Calculated properties

When amorphous Ge33S31Te29Se7 is calculated with r2SCAN+rVV10 (remark: a learned potential made the glass), the high-frequency dielectric constant ε_∞ is 8.70 and the static relative permittivity is 14.9.

We ran r2SCAN meta-GGA on Sr2Au2Sn in Immm and found that its Sr-site V_zz is 3.54 ×10²¹ V/m², its η of the EFG at Sr is 0.17, its Sr NQCC (absolute value) is 26.1 MHz, its highest-frequency Sr NQR line is 4.35 MHz, its Sn-site V_zz is -14.2 ×10²¹ V/m² and its η of the EFG at Sn is 0.17.

We ran r2SCAN+rVV10 on a (100)-oriented Ba2LaInTe5 surface in Cmc2_1 (top layer Ba2LaInTe5, then Ba2LaInTe5) and found that its surface relaxation Δz of the outer Ba atoms (relative to the slab center, outward positive) is -0.25 angstrom, its surface relaxation Δz of the outer La atoms (relative to the slab center, outward positive) is -0.18 angstrom and its surface relaxation Δz of the outer In atoms (relative to the slab center, outward positive) is -0.45 angstrom.

When TiCoRuAl in F-43m is calculated with PBEsol+DMFT at 600 K with a fixed double counting, paramagnetic, the DMFT gap in the paramagnetic phase is 0.0 eV, the DMFT local moment μ_loc (instantaneous) is 1.544 μ_B and the DMFT persistent local moment is 0.03 μ_B.

When SmZnSn in P6_3/mmc is calculated with r2SCAN, from the optical spectrum, the plasma frequency of the Drude term is 2.22 eV.

We ran r2SCAN+rVV10 on Sr3AsP in P2_1/c (at a temperature of 600 K) and found that its lattice thermal conductivity is 0.88 W/m-K, its isotopically pure lattice thermal conductivity is 0.88 W/m-K, its lattice thermal conductivity including grain-boundary scattering (100 nm grains) is 0.76 W/m-K, its lattice contribution to the thermal diffusivity is 0.68 mm²/s, its volumetric specific heat at constant volume is 1.30 MJ/(m³ K) and its C_v-weighted anharmonic phonon linewidth as % of frequency is 4.7.

We ran r2SCAN+rVV10 on WMoTe3Se in P3m1 (at a temperature of 600 K) and found that its phonon frequency below which 50% of the heat is carried is 55 cm-1 and its phonon frequency below which 90% of the heat is carried is 94 cm-1.

When a (100)-oriented Pt4CuSn surface in C2/m (slab thickness = 6.6 Å) is calculated with HSE06 hybrid DFT, the workfunction is 5.1 eV.

We ran r2SCAN+rVV10 on MoSi2(001) with a Pb(111) overlayer and found that its work of separation W_sep is 1.45 J m⁻², its effective work of adhesion min(W_sep, 2γ_metal) is 0.93 J m⁻², its wetting angle is 0 degrees and its interface spacing is 2.25 angstrom.

When Cs2AgIrCl6 in Fm-3m is calculated with r2SCAN+rVV10, the heat of formation is -1.4 eV/atom.

When a (110)-oriented MnFe2Ge surface in F-43m (slab thickness = 4.0 Å) is calculated with DFT (PBEsol), the workfunction is 4.7 eV.

When BaCaMgTe3 in Cmcm is calculated with r2SCAN meta-GGA, the mass per unit volume is 4.62 g/cm³ and the E_coh per atom is 3.78 eV/atom.

We ran r2SCAN+rVV10 on SrCaSe2 in R-3m and found that its √⟨u²⟩ per Cartesian component for Sr at 0 K is 0.042 angstrom, its √⟨u²⟩ per Cartesian component for Ca at 0 K is 0.052 angstrom and its √⟨u²⟩ per Cartesian component for Se at 0 K is 0.043 angstrom.

When V6Ga2C in P4/mmm is calculated with r2SCAN meta-GGA, the mass per unit volume is 6.633 g/cm³, the average nearest-neighbor distance is 2.263 angstrom, the lattice parameter a is 4.052 angstrom, the c-axis length is 6.969 angstrom and the mean distance between the V site and its first-shell neighbors is 2.546 angstrom.

We ran r2SCAN meta-GGA on Ti3Au4Sn4 in I-42m and found that its energy separation between the two highest valence bands is 0.22 eV.

We ran r2SCAN meta-GGA on Fe5Ga3Si2 in Cmcm and found that its shortest Fe–Si distance is 2.41 angstrom and its shortest Fe–Ga distance is 2.42 angstrom.

When Ta3Nb3Rh2 in R32 is calculated with r2SCAN meta-GGA, the heat of formation is -0.3 eV/atom.

When HfPdSb in Pnma is calculated with r2SCAN meta-GGA, the free-carrier plasma frequency is 2.55 eV, the rms band velocity at the Fermi level is 3.97 ×10⁵ m/s, the bulk resistivity × electron mean free path is 31.9 ×10⁻¹⁶ Ω m², the smallest intraband plasma frequency is 1.95 eV, the maximum plasma frequency is 3.03 eV and the ρλ product along the best axis is 23.0 ×10⁻¹⁶ Ω m².

We ran r2SCAN meta-GGA on Cu2ZnSiTe2S2 in C2 and found that its frequency of the highest polar LO mode is 477 cm-1.

We ran r2SCAN meta-GGA on Ni2Ir in Cmcm and found that its μ_0M_s is 0.63 T and its spin polarization at the Fermi level is -46 %.

When InGaAs2(100) (P-4m2) [zincblende (110)] with a SiO2(100) (I-42d) overlayer is calculated with r2SCAN+rVV10 with HSE06 band edges, the barrier height for holes going from SiO2 to InGaAs2 is -4.35 eV and the barrier height for electrons going from InGaAs2 to SiO2 is 2.92 eV.

We ran r2SCAN meta-GGA on Cu2MgO4 in I4_1/a (at a temperature of 600 K) and found that its size of cubic forces relative to harmonic forces in per cent for classical thermal motion is 20, its Γ_4ph as a percentage of Γ_total for heat-carrying phonons is 21 and its wave-like tunneling share of κ_L in percent is 22.

When Sr(NO3)2 in Pa-3 is calculated with r2SCAN meta-GGA, the lattice vibrational free energy at 50 K is 101 meV per atom, the lattice vibrational free energy at 100 K is 98 meV per atom, the lattice vibrational free energy at 200 K is 86 meV per atom, the lattice vibrational free energy at 298 K is 67 meV per atom, the lattice vibrational free energy at 600 K is -20 meV per atom and the lattice vibrational free energy at 1000 K is -185 meV per atom.

We ran r2SCAN meta-GGA on IrTa(PO4)3 in P1 and found that its O 2p orbital occupancy per atom is 5.0 and its band center ε_2p − E_VBM of occupied O states is -4.65 eV.